First-principles data

Calculations on Ti6NiIn (space group Pm-3) (at 1.5 GPa) with TM yield an electronic DOS in a window of about ±0.2 eV centered on the Fermi energy of 1.205 states/eV per atom.

Calculations on a Ta2Si(100) slab (space group I4/mcm) (thickness t = 6.1 Å) with r²SCAN yield an electronic DOS in a window of about ±0.2 eV centered on the Fermi energy of 1.343 states/eV per atom.

Calculations on Mg3In2Si3 (space group Immm) with r²SCAN yield an electronic DOS in a window of about ±0.2 eV centered on the Fermi energy of 0.344 states/eV per atom.

With r²SCAN+SOC, we obtain for a Nb2PtAl3(10-10) slab (space group P63/mmc) (thickness t = 9.0 Å) an electronic DOS in a window of about ±0.2 eV centered on the Fermi energy of 0.616 states/eV per atom.

With r²SCAN+D3(BJ)-ATM, we obtain for a Ti2Rh(001) slab (space group I4/mmm) (thickness t = 9.7 Å) an electronic DOS in a window of about ±0.2 eV centered on the Fermi energy of 1.397 states/eV per atom.

With LDA, we obtain for Si4CGe3 (space group Amm2) (at 9 GPa) an electronic DOS in a window of about ±0.2 eV centered on the Fermi energy of 0.076 states/eV per atom.

Calculations on a BaSr3Pd(100) slab (space group I4mm) (thickness t = 9.1 Å) with BLYP yield an electronic DOS in a window of about ±0.2 eV centered on the Fermi energy of 0.629 states/eV per atom.

Calculations on WCo3Ni4 (space group I4/mmm) with PBEsol yield an electronic DOS in a window of about ±0.2 eV centered on the Fermi energy of 1.099 states/eV per atom, a spin polarization ratio near the Fermi energy of -38.89 % and a largest local magnetic moment (spin contribution) of 1.674 μ_B.